Calculated properties

rhombohedral ZnIn2S4 (R3m), +0.5% biaxial strain in the (0001) plane by HSE06+D3 -> lowest zone-center optical phonon frequency (negative if imaginary) 35.40 1/cm
Cd4MgSe5TeZn (Cm, monoclinic), (001) in-plane biaxial strain of -1% by DFT-PBEsol -> lowest zone-center optical phonon frequency (negative if imaginary) 31.79 1/cm
AuO2Sc (R-3m, rhombohedral) by PET-OMat-S (machine-learned potential) -> lowest zone-center optical phonon frequency (negative if imaginary) 100.8 1/cm, Tr(κL)/3 at 300 K 14.00 W/mK, κL perpendicular to c at 300 K 10.92 W/mK, lattice contribution to the c-axis thermal conductivity at 300 K 20.16 W/mK, isotopically pure lattice thermal conductivity κ_pure at 300 K, averaged over x, y and z 14.00 W/mK
HfPt2Au (P4/mmm), on the lattice of HfPt2Ni by DFT-PBEsol -> lowest zone-center optical phonon frequency (negative if imaginary) 122.9 1/cm
Zr2HfIn3 (P4/mmm) by PET-OMAD-S (machine-learned potential) -> lowest zone-center optical phonon frequency (negative if imaginary) 66.90 1/cm
Au2GaHgZn (P3m1, trigonal) by DFT-r2SCAN -> lowest zone-center optical phonon frequency (negative if imaginary) 29.93 1/cm
Al3V2 (C2/m, monoclinic), under uniaxial strain of +2% in the [001] direction by DFT-HSE06 -> lowest zone-center optical phonon frequency (negative if imaginary) 186.8 1/cm
Nb2Ru (P-3m1), on the lattice of Hf2Ru by MACE-MPA-0 (machine-learned potential) -> lowest zone-center optical phonon frequency (negative if imaginary) 110.5 1/cm